Within DFT (r2SCAN), Ca2Ge4Mn4Th (I4/mmm) is found to have a unit cell volume of 442.0 Å³ and a number of formula units Z of 2.
Within DFT-PBE, C2GePb3 (P3m1) is found to have a cell volume of 141.4 Å³ and a number of atoms in the cell of 6.
Within PET-OMAD-S (machine-learned potential), PbSi4 (Imm2) is found to have a volume of the conventional unit cell of 464.1 Å³ and a number of atoms in the cell of 20.
Within r²SCAN+rVV10, Be6I13K (R-3) is found to have a cell volume V (hexagonal axes, Z = 3) of 1951 Å³.
Within SevenNet-0 (machine-learned potential), Co2IrSi6 (P-3m1) is found to have a unit cell volume of 124.5 Å³ and a number of atoms in the cell of 9.
C6H14N4O4Se2 (P-1) was studied in r²SCAN+D3(BJ)-ATM, where its volume of the unit cell equals 320.8 Å³, its number of formula units Z equals 1 and its volume per atom equals 10.69 Å³.
Sc2NbMo2C4H (R-3m) was studied in DFT-PBEsol, where its unit-cell volume (hexagonal axes, 30 atoms) equals 326.4 Å³.
Within DFT-PBE, Al2SiTi (I-4m2) is found to have a unit cell volume (8 atoms) of 119.3 Å³.
Al2InO6Sc (P-3m1) was studied in DFT (r2SCAN), where its cell volume (Z = 1) equals 106.4 Å³ and its volume per atom equals 10.64 Å³.
Ir3Mn (R-3m) was studied in DFT (r2SCAN), where its unit cell volume (hexagonal axes, Z = 3) equals 167.6 Å³ and its volume per atom equals 13.97 Å³.
Within rev-vdW-DF2, HfTe2 (Pa-3) is found to have a volume of the unit cell (Z = 4) of 353.4 Å³.
Within r²SCAN+D3(BJ), Ti4C2O (C2/m) is found to have a unit cell volume of 156.0 Å³ and a number of atoms in the cell of 14.
Li4SnO4 (Cmcm) was studied in rigid-ion Morse (force field), where its cell volume (36 atoms) equals 379.5 Å³.
Within DFT-PBEsol, AlNaS2 (R-3m) is found to have a unit cell volume (hexagonal axes) of 212.8 Å³, a number of atoms in the cell of 12 and a volume per atom of 17.73 Å³.
BiO3Rh (Fd-3m) was studied in DFT (r2SCAN), where its unit-cell volume equals 1048 Å³ and its number of formula units Z equals 16.
B19 IrW was studied in optB88-vdW, where its cell volume equals 60.96 Å³ and its number of formula units Z equals 2.
Within DFT (r2SCAN), Ca2CoH6 (Fm-3m) is found to have a volume of the unit cell of 339.8 Å³ and a number of atoms in the cell of 36.
ordered ZnS0.75Se0.25 (P3m1) was studied in DFT-PBE, where its conventional cell volume (8 atoms) equals 168.6 Å³.
Within DFT (r2SCAN), N3ScW (R-3) is found to have a volume of the unit cell (hexagonal axes) of 349.5 Å³ and a number of atoms in the cell of 30.
NaBiSn2O6 (R3) was studied in DFT (r2SCAN), where its unit cell volume (hexagonal axes) equals 388.0 Å³, its number of atoms in the cell equals 30 and its volume per atom equals 12.93 Å³.
Within DFT-PBEsol, rock-salt GaN (Fm-3m) is found to have a cell volume V (Z = 4) of 75.29 Å³ and a volume per atom of 9.412 Å³.
Ag3Cu3Pt (Cmcm) was studied in EAM (force field), where its volume of the conventional unit cell equals 401.6 Å³ and its number of formula units Z equals 4.
ordered Hf0.5Ti0.5O2 (P21/m) was studied in PET-OMat-S (machine-learned potential), where its unit cell volume equals 131.8 Å³ and its number of atoms in the cell equals 12.
Within PBE+D3(BJ), InTe (P63/mmc) is found to have a conventional cell volume (Z = 4) of 283.5 Å³.